{"compound": "HfPdZnIn", "space_group": "F4̄3m", "method": "r²SCAN", "wavelength of the reflectance dip [nm]": 400, "dip reflectance [%]": 37}
{"compound": "MgNb2O6", "space_group": "P42/mnm", "system": "holes", "method": "HSE06 + SOC", "peak relaxation-time-normalized power factor at 300 K [×10¹⁰ W/(m K² s)]": 5.8, "peak relaxation-time-normalized power factor at 600 K [×10¹⁰ W/(m K² s)]": 15, "peak relaxation-time-normalized power factor at 900 K [×10¹⁰ W/(m K² s)]": 26}
{"compound": "Mg₂PuIrO₈", "space_group": "Cmmm", "method": "r²SCAN", "d_NN(Ir–O) [angstrom]": 1.87, "d_NN(Pu–O) [angstrom]": 1.91, "d_NN(Mg–O) [angstrom]": 2.02}
{"compound": "YAlIrO₆", "space_group": "P3̄1c", "method": "r²SCAN", "average spin moment m_s per Ir site including the moments it induces [Bohr magnetons]": 2.78}